First-principles data

When Dy3Si3O10F (space group P21/c) is calculated with r²SCAN (remark: 4f levels left out), the formation energy relative to the convex hull is 0.0 meV/atom and the density is 5.94 g/cm^3. We ran r²SCAN on Mg3PtSn (space group C2/m) and found that its unscreened Drude plasma frequency ħω_p is 5.33 eV, its smallest principal value of unscreened ħω_p is 3.72 eV, its lowest plasmon excitation energy is 11.99 eV, its plasmonic FOM (−Re ε/Im ε) at 633 nm is 0.22, its percentage of solar radiation absorbed by an opaque slab is 35 % and its VLT (10 nm film) is 23 %. When K1 La2 Nb1 O6 (space group C2/m) (+2% biaxial strain in the (001) plane) is calculated with HSE06, the longest center-to-vertex distance in the K coordination polyhedron is 3.125 Å and the strain perpendicular to the (001) plane is -1.448 %. When aluminum on the selenium site in Al2 Se3 (space group Cc) (site 4a at 0.15 0.25 0.89) is calculated with r2SCAN+rVV10 with HSE06 band edges (remark: further charges may be stable), the unpaired-spin count for q = +3 is 0.00, the unpaired-spin count for q = +2 is 1, the unpaired-spin count for q = +1 is 0.00, the unpaired-spin count for q = 0 is 1 and the unpaired-spin count for q = -1 is 0.00. When amorphous Ge22In14S58Se6 is calculated with r2SCAN+rVV10 (remark: a learned potential made the glass; this method failed its lab check; its conductivities tend to be low), the κAF(100 K) is 0.171 W/(m K), the κAF(150 K) is 0.192 W/(m K), the κAF(200 K) is 0.203 W/(m K), the κAF(250 K) is 0.209 W/(m K), the κAF(400 K) is 0.217 W/(m K) and the κAF(500 K) is 0.219 W/(m K). We ran r²SCAN on RhSi (space group P21/c) and found that its mean Bader charge on rhodium atoms is -0.87 e and its mean Bader charge on silicon atoms is 0.87 e. We ran r²SCAN on Co1 Sc4 (space group I4/m) (-0.5% biaxial strain in the (100) plane) and found that its wavenumber of the lowest-lying optical phonon at the Brillouin zone centre (negative if imaginary) is 94.74 cm^-1. When Ca2 Ga1 Pd4 Sb3 (space group P-4m2) is calculated with r²SCAN, the density of states at the Fermi level with spin-orbit coupling is 0.49 per eV per atom. When Co4 La3 Sn4 (space group C2/m) is calculated with r²SCAN, the mean La Bader volume is 24.0 Å3, the mean Co Bader volume is 18.7 Å3 and the mean Sn Bader volume is 28.8 Å3. When Ca2 O6 Sb1 Yb1 (space group Pc) is calculated with r2SCAN shifted to the HSE06 gap, the refractive index at 589 nm at 15° to the c axis is 1.77, the real part of the refractive index for E ∥ b at 589 nm is 1.80 and the n(589 nm) at 19° from the a axis is 1.80. When La3 Pt1 Si2 (space group Pnma) is calculated with GGA-PBEsol, the bulk modulus is 62 GPa. When Ag3 F6 Sr1 (space group Cmmm) is calculated with HSE06 (remark: the magnetic order is undecided), the net magnetic moment μ is 0.00 Bohr magnetons per atom. We ran r2SCAN+rVV10 on Pnma Ni2Si(100) on I41/a SrWO4(112) and found that its shortest nearest-neighbor distance across the interface is 1.92 Å and its interface dipole barrier is 0.857 eV. When KLaTi2O6 (space group Imm2) (on the lattice of KLaSn2O6) is calculated with r²SCAN, the calculated band gap is 2.74 eV. We ran GGA-PBEsol on Hg5 S7 Sn2 (space group C2/m) (at 2 GPa) and found that its volume is 20.5 Å^3/atom. When Cu7 Ga3 La2 (space group P2/m) is calculated with r²SCAN, the partial DOS of La 5d states at EF per eV and La atom is 0.79, the partial DOS of La 4f states at EF per eV and La atom is 0.092, the partial DOS of Cu 3d states at EF per eV and Cu atom is 0.11, the partial DOS of Ga 4s states at EF per eV and Ga atom is 0.041 and the partial DOS of Ga 4p states at EF per eV and Ga atom is 0.49. We ran r2SCAN0 on F36 Mg1 Pt6 Sr4 Zn1 (space group P1) and found that its volume is 14.5 Å^3/atom. We ran r²SCAN on Ca5 Ge3 (space group I4/mcm) (wavelength: 190, thickness: 10) and found that its flat-surface absorptance averaged over the solar spectrum is 57 %, its luminous transmittance in daylight (10 nm film) is 22 %, its width of the photon-energy range with indefinite permittivity is 0.00 eV and its polarization-dependent reflectance difference (190 nm) is 1 points. When Cmcm YSi(111) on R-3m NaYS2(10-14) is calculated with r2SCAN+rVV10, the shortest nearest-neighbor distance across the interface is 2.80 Å and the interface dipole barrier is 0.65 eV. We ran r²SCAN on SrIrSi (space group P4/nmm) and found that its formation energy from the elements is -0.82 eV atom⁻¹. When Bi3 Co1 La2 Rh4 (space group P-4m2) is calculated with GGA-PBEsol, the volume is 21.3 Å^3/atom. We ran r2SCAN + SOC on Ba1 Ca1 Sn1 (space group Pnma) (remark: The undoped crystal's own electrons and holes change the coefficient by 10 μV/K or more up to 10¹⁹ per cm³ at 600 K and up to 10²⁰ at 900 K, and the second set's often at heavier doping and lower temperature too. Those values, of which some even have their sign reversed, hang on the gap, and on giving electrons and holes the same relaxation time. r2SCAN usually makes a gap too narrow. HSE06 gives these bands a gap of 0.57 eV) and found that its undoped electrical conductivity over relaxation time along the a axis at 300 K is 0.00020 ×10¹⁸ per Ω m s, its undoped electrical conductivity over relaxation time along the a axis at 600 K is 0.043 ×10¹⁸ per Ω m s, its undoped electrical conductivity over relaxation time along the a axis at 900 K is 0.32 ×10¹⁸ per Ω m s, its undoped electrical conductivity over relaxation time along the b axis at 300 K is 0.00060 ×10¹⁸ per Ω m s, its undoped electrical conductivity over relaxation time along the b axis at 600 K is 0.14 ×10¹⁸ per Ω m s and its undoped electrical conductivity over relaxation time along the b axis at 900 K is 1.0 ×10¹⁸ per Ω m s. When In1 Sc1 Zn1 (space group P6_3mc) is calculated with r²SCAN, the partial DOS of Sc 3d states at EF per eV and Sc atom is 0.37, the partial DOS of Zn 3d states at EF per eV and Zn atom is 0.006, the partial DOS of In 5s states at EF per eV and In atom is 0.004 and the partial DOS of In 5p states at EF per eV and In atom is 0.097. When Cu1 Pd2 Rb2 S4 (space group C2/m) is calculated with r2SCAN+rVV10, the formation energy from the elements is -0.78 eV atom⁻¹.